crystal; symmetry; system; theory; remark; result
monoclinic AgZn₂In; Cm, #8; -; DFT (r2SCAN); -; "V_zz(Ag) -7.15 ×10²¹ V/m²; asymmetry parameter of the electric field gradient at Ag 0.08; V_zz(In) -15.0 ×10²¹ V/m²; asymmetry parameter of the electric field gradient at In 0.02; unsigned quadrupole coupling constant (QCC) of In 280 MHz; maximum indium nuclear quadrupole resonance (NQR) frequency 46.7 MHz"
Cu2InGaTe4; I-4; electrons; HSE06 + SOC; -; "Seebeck coefficient (1e+18 cm⁻³ doping, 600 K) -359 μV/K; Seebeck coefficient (1e+19 cm⁻³ doping, 600 K) -212 μV/K; Seebeck coefficient (1e+20 cm⁻³ doping, 600 K) -143 μV/K"
orthorhombic Sm₃Cu₂Ga₃; Cmcm, #63; (010) slab; DFT (r2SCAN); on (010), C next to Sm, H to Cu and Sm; "ΔE‡_diss from CH₄(g) (r²SCAN) 0.748 eV; kinetic barrier to dissociation of surface-bound CH₄ with the r2SCAN meta-GGA 0.94 eV; transition-state (TS) energy for CH₄ splitting at the r2SCAN level 0.75 eV; CH₄ dissociated-state energy with the fragments next to each other (r2SCAN meta-GGA) 0.17 eV"
orthorhombic magnesium germanium nitride; Pna2₁, #33; Au-on-Mg substitution, 1 in 8; DFT (r2SCAN); -; "net spin magnetic moment per cell 1 μB; max. atomic spin moment m_s 0.311 μB"